First-principles data

r2SCAN predicts that orthorhombic TlMnVSe3 (Cmcm) has a DOS at the Fermi level (SOC included) of 0.21 per eV per atom.
r2SCAN+D4 predicts that ZrNb2 (P4/nmm) has an average volume per atom of 19.6 Å^3/atom.
r2SCAN predicts that monoclinic Zn2P2S7 (C2) has an average volume per atom of 21.7 Å^3/atom.
PET-MAD-S 1.6+D3(BJ) (machine-learned potential) gives trigonal AsSeCl (P3m1) (-1.5% equibiaxial strain in (0001)) a strain energy of 3.099 meV atom⁻¹ and a ⟨σ_∥⟩ (tension positive) of -1.450 GPa.